DFT results

## wurtz-kesterite copper zinc silicon sulfide, Co incorporated on the Zn sublattice, at the defect's most favorable μ limit
r2SCAN with HSE06 band edges results
remark: Its formation energy is below zero at every Fermi level, so either the crystal takes up this defect in bulk, or a competing phase that would limit it isn't listed
formation energy with Fermi level at valence band top (charge +1): 0.48 eV
formation energy with Fermi level at valence band top (charge 0): -0.13 eV
formation energy with Fermi level at valence band top (charge -1): 1.82 eV
formation energy with Fermi level at valence band top (charge -2): 5.10 eV
formation energy with Fermi level at valence band top (charge -3): 8.61 eV

## Ca$_{3}$MnNi$_{8}$ (space group R3m)
r²SCAN results
plasma frequency: 2.68 eV
rms Fermi velocity: 2.44 ×10⁵ m/s
resistivity times mean free path: 19.7 ×10⁻¹⁶ Ω m²
lowest plasma frequency: 2.23 eV
highest plasma frequency: 2.88 eV
resistivity times mean free path along best axis: 17.7 ×10⁻¹⁶ Ω m²

## holmium sesquiselenide (space group Fddd), (100)-oriented surface
RPBE results
adsorption energy of H by RPBE: 1.29 eV

## NbMo$_{3}$S$_{8}$ (space group R3m)
HSE06+D3(BJ) results
density of states within about 0.4 eV of the Fermi level: 0.235 states/eV per atom

## LiY$_{2}$AuO$_{2}$Te$_{2}$ (space group P-4m2)
HSE results
lattice constant a: 4.028 Å
lattice constant c: 9.710 Å
density: 7.050 g/cm³
mean distance to the nearest neighbour: 2.533 Å
shortest distance from Li to its first shell of neighbours: 2.800 Å
longest distance from Li to its first shell of neighbours: 2.848 Å

## SrTh3Bi4 (space group Cmmm)
Eliashberg theory (on r2SCAN's linear response, with PBEsol's spin-orbit correction) results
Sommerfeld coefficient γ in r2SCAN, with any correction for spin-orbit coupling: 13.25 mJ/(mol K²)
superconducting temperature by anisotropic Eliashberg theory in r2SCAN, with any correction for spin-orbit coupling: 0.0 K
electron-phonon coupling λ: 0.29
superconducting temperature by isotropic Eliashberg theory: 0.0 K
product of λ and the phonons' mean square energy in r2SCAN, with any correction for spin-orbit coupling: 27 meV²
logarithmic mean energy of the phonons that couple in r2SCAN, with any correction for spin-orbit coupling: 8.4 meV

## C$_{4}$H$_{7}$ONICl (space group P-1)
r2SCAN+rVV10 results
nearest neighbours (C–H): 1.08 Å
nearest neighbours (C–O): 1.26 Å
nearest neighbours (C–N): 1.34 Å
nearest neighbours (O–I): 2.35 Å
nearest neighbours (I–Cl): 2.45 Å

## amorphous Al63Y20Zr17 oxide
r2SCAN+rVV10 results
remark: a learned potential made the glass
density: 4.111 g/cm³
Young's modulus: 142.065 GPa
mean coordination of the cations: 5.228
mean bond length: 2.000 Å
formation energy: -3.438 eV/atom

## TaV5Sn2 (space group P-4m2)
r²SCAN results
net magnetic moment: 0.00 μB per atom

## LaZn$_{12}$ (space group I4/mmm)
r²SCAN results
width of hyperbolic range: 0.00 eV
mean interband ε2 from 800 to 2500 nm: 45

## Pd2Ag9Au (space group P-1)
r²SCAN results
plasma frequency: 6.91 eV
rms Fermi velocity: 10.5 ×10⁵ m/s
resistivity times mean free path: 11.1 ×10⁻¹⁶ Ω m²
lowest plasma frequency: 6.69 eV
highest plasma frequency: 7.11 eV
resistivity times mean free path along best axis: 10.6 ×10⁻¹⁶ Ω m²

## ordered TlSe$_{0.5}$S$_{0.5}$ (space group P4/mbm), temperature: 300
Boltzmann equation in PET-MAD, on a structure that the potential relaxed and DFT didn't results
mean width of the phonons, as a share of their frequency, at 300 K by the Boltzmann equation in a learned potential: 19.05 %